Q: What does r2SCAN give for BaMg5Ga3 (Cmcm, no. 63)?
A: The permittivity at 633 nm (ε1) is -6.9 and the permittivity at 633 nm (ε2) is 23.

Q: What does PBEsol+DMFT give for HgMnTe2 (P3m1, no. 156) (remark: not the ground state)?
A: The largest lasting moment of a d shell in the paramagnet is 4.303 μB and the largest instantaneous moment of a d shell is 4.357 μB.

Task: estimate the PBEsol result for neutral boron at an interstitial site in La8SnSb3Te4 (R-3m, no. 166) (supercell size: 32 atoms).
Answer: density of states within about 0.4 eV of the Fermi level 0.427 states/eV per atom

Task: estimate the r2SCAN+rVV10 with HSE06 band edges result for an orthorhombic BiInO3(110)/cubic CaSe(100) stack.
Answer: valence offset (film less substrate) -1.19 eV

Q: What does DD-RSH-CAM with spin-orbit coupling give for SrPtH4 (Immm, no. 71)?
A: The calculated band gap is 2.75 eV.

Task: estimate the r2SCAN+U result for BaCoP2O7 (P-1).
Answer: nearest neighbours (P–O) 1.49 Å, nearest neighbours (Co–O) 2.01 Å and nearest neighbours (Ba–O) 2.70 Å

Q: What does r2SCAN+U give for Ca2Fe3O8 (P-1, no. 2)?
A: The formation energy is -2.00 eV/atom.

Task: estimate the HSE06 result for an arsenic atom occupying a tellurium lattice site in BaTe2 (barium ditelluride) (I4/mcm, no. 140).
Answer: transition level above valence band (0/-1) 0.33 eV and transition level below conduction band (0/-1) 0.79 eV

Task: estimate the r2SCAN result for SmCu2Ge2 (I4/mmm, no. 139).
Answer: reflectance (450 nm) 49 %, reflectance (550 nm) 47 %, reflectance (633 nm) 52 % and reflectance (650 nm) 53 %

Task: estimate the r2SCAN result for Mg2HgZnS4 (I-42m).
Answer: electronic permittivity by r2SCAN 5.08

Q: What does WC give for an iodine atom occupying a tellurium lattice site in Hf5Te4 (I4/m, no. 87) (1 of 12 replaced) (remark: doubtful: it includes the strain energy of another functional's geometry)?
A: The substitution energy is 0.83 eV.

Q: What does r2SCAN+rVV10 give for AgAl3As2Te2 (P-4m2)?
A: The formation energy is -0.47 eV/atom.

Task: estimate the r2SCAN result for AuAsSe (P1, no. 1).
Answer: wavelength (dip in reflectance) 400 nm and reflectance (dip in reflectance) 38 %

Q: What does HSE06+D3 give for SmAsTe (Pnma, no. 62) (remark: 4f levels left out)?
A: The calculated least direct gap is 0.55 eV and the calculated band gap with spin-orbit coupling is 0.38 eV.

Task: estimate the r2SCAN+rVV10 result for SrY2Se3 (P-3m1, no. 164) (remark: metallic, and in good metals electrons carry most of the heat).
Answer: electronic thermal conductivity by Wiedemann Franz at 300 K (r2SCAN) 9.9 W/(m K), bulk over shear modulus 2.04, longitudinal sound speed 4.61 km/s, transverse sound speed 2.51 km/s, mean sound speed 2.80 km/s, Debye temperature 283 K and minimum lattice thermal conductivity 0.62 W/(m K)

Q: What does r2SCAN give for Na3Rh(NO2)6 (R-3m)?
A: The electron Frohlich coupling is 9.89, the hole Frohlich coupling is 5.53 and the mean longitudinal polar phonon is 39 meV.

Task: estimate the r2SCAN and r2SCAN+rVV10 result for anti-Ruddlesden–Popper Ba4As2O (I4/mmm, no. 139) (remark: has imaginary modes).
Answer: electronic permittivity 7.67, refractive index 2.77, birefringence 0.101, reflectance below the gap 0.220, electronic polarisability 37.4 Å³ per formula unit and highest polar longitudinal frequency 301 cm-1

Q: What does r2SCAN with HSE06 band edges give for a niobium atom occupying a hafnium lattice site in Sr6CaHf(BO3)6 (R-3, no. 148) (remark: further charges may be stable)?
A: The zero phonon line (hole capture at charge 0) is 3.43 eV, the relaxation energy (hole capture at charge 0) is 1.20 eV, the mean phonon energy (hole capture at charge 0) is 87 meV, the lower bound on the Huang Rhys factor (hole capture at charge 0) is 13.8 and the emission peak if radiative (hole capture at charge 0) is 2.23 eV.

Q: What does r2SCAN give for Ni8Zn2In (C2/m, no. 12)?
A: The electrons per atom (filled shells, Ni 3d) is 8.9, the band centre from the Fermi level (filled shells, Ni 3d) is -1.83 eV, the electrons per atom (filled shells, Zn 3d) is 10, the band centre from the Fermi level (filled shells, Zn 3d) is -7.40 eV, the electrons per atom (filled shells, In 5s) is 1.3 and the band centre from the Fermi level (filled shells, In 5s) is -7.01 eV.

Task: estimate the r2SCAN+rVV10 result for P-3m1 SnS2(0001) on P63mc ZnO(0001)A.
Answer: work of separation 0.757 J/m², shortest distance across 1.59 Å and interface dipole 0.653 eV

Q: What does r2SCAN give for RbInMo2O8 (rubidium indium molybdate) (P-3m1, no. 164)?
A: The bulk modulus is 32 GPa.

Task: estimate the r2SCAN+rVV10 result for Fe2TaTe3 (P21/m, no. 11) (T/K = 300).
Answer: frequency below which heat is carried (50%) 30 cm-1 and frequency below which heat is carried (90%) 68 cm-1

Task: estimate the DD-r2SCANH result for NaVO3 (sodium metavanadate) (R3c, no. 161).
Answer: excess of the least direct gap over the band gap by DD-r2SCANH 0.19 eV

Task: estimate the r2SCAN result for a (1 1 1)-oriented surface of NbCoIrZn (F-43m, no. 216) (top layer a half-occupied layer of Co, then Nb).
Answer: work function 3.89 eV

Q: What does r2SCAN+rVV10 give for Pb(SCN)2 (lead thiocyanate) (C2/c, no. 15)?
A: The rms displacement at 298 K (Pb, a) is 0.138 Å, the rms displacement at 298 K (Pb, b) is 0.146 Å, the rms displacement at 298 K (Pb, c) is 0.136 Å, the rms displacement at 298 K (C, a) is 0.135 Å, the rms displacement at 298 K (C, b) is 0.142 Å and the rms displacement at 298 K (C, c) is 0.131 Å.

Task: estimate the r2SCAN result for AuSiP (R3m, no. 160).
Answer: strongest infrared line 477 cm-1, strongest infrared line's intensity 260 km/mol, total infrared intensity 363 km/mol and highest polar longitudinal frequency 564 cm-1

Q: What does r2SCAN give for RbCaFe2Cl8 (C2/m, no. 12)?
A: The Curie temperature is 7.1 K, the mean field temperature is 12 K and the Curie Weiss temperature is 12 K.

Task: estimate the r2SCAN result for CdNiC2O6 (R-3, no. 148) (+2% biaxial (0001) strain at constant perpendicular cell length).
Answer: largest spin moment on one atom 1.726 μB and mean in-plane stress, positive in tension 6.368 GPa

Q: What does r2SCAN give for K2Ba5Mg3H18 (R-3m, no. 166)?
A: The calculated band gap is 1.97 eV.

Task: estimate the HSE06 result for InAlPAs (P3m1, no. 156) (+4.5% shear deformation between [1-100] and [0001]).
Answer: calculated band gap 1.67 eV

Task: estimate the r2SCAN+SOC result for SrAlGeF (P4/nmm, no. 129) (remark: The undoped crystal's own electrons and holes change the coefficient by 10 μV/K or more up to 10²⁰ per cm³ at 300 K, up to 10²⁰ at 600 K and up to 10²¹ at 900 K, and the second set's often at heavier doping and lower temperature too. Those values hang on the overlap, and on giving electrons and holes the same relaxation time. r2SCAN can close a real gap. HSE06 gives these bands no gap).
Answer: undoped Seebeck coefficient (300 K) 43 μV/K, undoped Seebeck coefficient (600 K) 53 μV/K and undoped Seebeck coefficient (900 K) 46 μV/K

Q: What does HSE06+D3 give for Rb2CO3 (rubidium carbonate) (P21/c, no. 14)?
A: The calculated least direct gap is 5.56 eV.